Simulation summary

a learned potential, harmonic, on a structure that the potential relaxed and DFT didn't predicts that Ca2SiO4 [Pna21] has a zero-point energy by a learned potential of 77.1 meV per atom and a vibrational entropy at 298 K by a learned potential of 124.6 J/(mol K). Measurements on Ca2SiO4 (phase not stated) find a standard entropy of 128 J/(mol K) (298 K).

a learned potential, harmonic, on a structure that the potential relaxed and DFT didn't predicts that NaKI2O6 [Pc] (element: K) has a zero-point energy by a learned potential of 56.3 meV per atom, a vibrational entropy at 298 K by a learned potential of 277 J/(mol K), a mean frequency of K's vibrations by a learned potential of 123 cm⁻¹ and a root-mean-square displacement of K along one axis at 298 K by a learned potential of 0.155 Å.